DFT results

When Ge7Si in P-4m2 (+2% uniaxial strain along [100]) is calculated with Tersoff (force field) (remark: without LO-TO splitting), the highest zone-center phonon frequency is 428 cm⁻¹. We ran r²SCAN+rVV10 and r²SCAN on AsS$_2$ in C2 and found that its elastic constant (C46) is -4.1 GPa. We ran PBEsol on Ti$_2$FeCoNi$_2$GaAl in Pmm2 (m/n superlattice, m = 1, n = 1) and found that its volume is 12 Å³ per atom. When strontium metaphosphate (SrP$_2$O$_6$) in P2$_1$/c is calculated with r2SCAN, the shear modulus is 26.5 GPa, the Young's modulus is 68.0 GPa, the Poisson ratio is 0.28, the density is 3.19 g/cm³, the hydrostatic bulk modulus is 51.6 GPa and the universal anisotropy index is 0.61. Experiment gives SrP2O6 (amorphous) a density of 3.15 g/cm³ (melt-quenched glass). We ran r²SCAN+rVV10 on Li$_3$Sb$_{11}$S$_{18}$ in P1 and found that its energy above hull is 3 meV/atom, its cohesive energy is 3.34 eV/atom, its density is 4.21 g/cm³ and its formation energy with spin-orbit coupling is -0.485 eV/atom. We ran r2SCAN on Ca$_3$Au$_6$Zn$_5$ in Pmmn and found that its nearest neighbours (Au–Zn) is 2.56 Å, its nearest neighbours (Zn–Zn) is 2.63 Å and its nearest neighbours (Ca–Au) is 3.08 Å. When BaYb$_2$Si$_3$O$_{10}$ in P2$_1$/m is calculated with r2SCAN, the net magnetic moment is 0.0 μB per atom. When a film of P-3m1 Cs$_2$PtC$_2$(10-10) on I4$_1$/amd TiO$_2$(101) is calculated with r²SCAN+rVV10, the work of separation is 0.554 J/m², the shortest distance across is 2.85 Å and the interface dipole is -3.52 eV. We ran RPA@r²SCAN on Zr$_2$V$_2$B$_3$ in C2/m and found that its formation energy is -0.3 eV per atom. We ran r2SCAN on the (211) surface of RhZn in Pm-3m and found that its work function is 4.6 eV. We ran DD-r²SCANH with spin-orbit coupling on Ag$_2$AlBS$_4$ in I-4 and found that its calculated band gap is 3.7 eV. We ran r2SCAN on MnFeZn$_2$ in I4/mmm and found that its shear modulus is 62.7 GPa, its Young's modulus is 159 GPa, its Poisson ratio is 0.27, its density is 7.66 g/cm³, its hydrostatic bulk modulus is 115 GPa and its universal anisotropy index is 1.6. We ran r2SCAN on a film of NbB on AlGaSb$_2$(001) and found that its interface energy is 1.53 J/m². When RbBe$_2$VF$_8$ in R-3 is calculated with r²SCAN+U, the effective density of valence states at 300 K is 2.5e+21 per cm³, the distance to the next valence band of its spin is 0.00 eV and the distance to the valence top of the other spin is 2.34 eV. We ran r²SCAN+rVV10 with HSE06 band edges on F-43m GaAs(110) covered by P-4m2 InGaP$_2$(100) [zincblende (110)] (remark: not checked against measurements) and found that its valence offset (film less substrate) is -0.41 eV and its conduction offset (film less substrate) is 0.07 eV. In experiments on the interface of Ga0.5In0.5P with GaAs, the valence band offset is 262 meV (GaAs's edge is the higher, film, lattice-matched, from band gap difference of 483 meV minus measured conduction band offset, infrared intersubband absorption). In experiments on the interface of GaAs with In0.5Ga0.5P, the conduction band offset is 0.12 eV (In0.5Ga0.5P's edge is the higher). We ran r²SCAN+rVV10 on Sr3Y4S8 in C2/m and found that its absorption of a small sphere in water (400 to 700 nm) is 2.4 μm²/μm³ and its absorption of a small sphere in water (700 to 1350 nm) is 27 μm²/μm³. When 3R-tungsten diselenide is calculated with HSE06+D3(BJ), the calculated band gap is 1.3 eV. In experiments on WSe2 (phase not stated), the band gap is 1.2 eV (indirect, bulk, p-type). We ran r²SCAN+rVV10 on Ca2K3Te6U in C2/m and found that its vibrational free energy (50 K) is 19 meV/atom, its vibrational free energy (100 K) is 12 meV/atom, its vibrational free energy (200 K) is -17 meV/atom, its vibrational free energy (298 K) is -57 meV/atom, its vibrational free energy (600 K) is -225 meV/atom and its vibrational free energy (1000 K) is -507 meV/atom. We ran r2SCAN on NaIrS2 in R-3m and found that its volume is 18 Å³ per atom. When free carriers (electrons) in potassium lanthanum sulfide (KLaS$_2$) in R-3m is calculated with r²SCAN + spin-orbit coupling, the highest power factor over relaxation time (300 K) is 12 ×10¹⁰ W/(m K² s), the highest power factor over relaxation time (600 K) is 33 ×10¹⁰ W/(m K² s) and the highest power factor over relaxation time (900 K) is 54 ×10¹⁰ W/(m K² s). We ran r²SCAN+rVV10 on a film of P6/mmm LaGa$_2$(10-11) on Pbam PbZrO$_3$(100) and found that its shortest distance across is 2.18 Å and its interface dipole is 0.130 eV. We ran PBEsol on MgHg2Zn3Se6 in P3m1 and found that its lowest optical phonon at the zone centre (negative if imaginary) is 18.19 cm⁻¹. We ran r2SCAN on HfCoRh$_2$ in P4/mmm and found that its permittivity at 633 nm (ε1) is 15 and its permittivity at 633 nm (ε2) is 19. When Ca$_5$YIn$_6$ in Immm is calculated with r2SCAN, the states at the Fermi level per eV per atom of its element (Ca 3d) is 0.34, the states at the Fermi level per eV per atom of its element (Y 4d) is 0.74, the states at the Fermi level per eV per atom of its element (In 5s) is 0.045 and the states at the Fermi level per eV per atom of its element (In 5p) is 0.46. When V3MoC4 in I4/mmm is calculated with PBEsol, the formation energy is -0.4 eV per atom. When Al$_2$SiO in I-42d is calculated with HSE06 + spin-orbit coupling, the undoped Seebeck coefficient with scattering by density of states (300 K) is -56 μV/K, the undoped Seebeck coefficient with scattering by density of states (600 K) is -61 μV/K and the undoped Seebeck coefficient with scattering by density of states (900 K) is -58 μV/K. We ran HSE06 + spin-orbit coupling on free holes in calcite-type indium borate in R-3c and found that its Seebeck coefficient at 300 K (doping 1e+18 per cm³) is 724 μV/K, its Seebeck coefficient at 300 K (doping 1e+19 per cm³) is 526 μV/K, its Seebeck coefficient at 300 K (doping 1e+20 per cm³) is 330 μV/K and its Seebeck coefficient at 300 K (doping 1e+21 per cm³) is 151 μV/K. When Zr$_3$Cu$_4$Sn$_4$ in Immm is calculated with r2SCAN, the resistivity times mean free path along worst axis is 25.0 ×10⁻¹⁶ Ω m². When KLiBe$_2$As$_2$ in P-3m1 is calculated with r2SCAN, the hole mass (harmonic mean over directions) is 0.354 m_e. We ran r2SCAN on Ba$_2$Au$_5$Ga$_3$ in Ibam and found that its formation energy is -0.6 eV per atom. When Ba$_3$SrN$_4$I$_2$ in P1 is calculated with HSE06, the volume is 26 Å³ per atom. When CoTi(PO$_4$)$_2$ in P-1 is calculated with r²SCAN+U, the mean phonon frequency (Co) is 183 cm-1, the mean phonon frequency (Ti) is 337 cm-1, the mean phonon frequency (P) is 632 cm-1 and the mean phonon frequency (O) is 520 cm-1.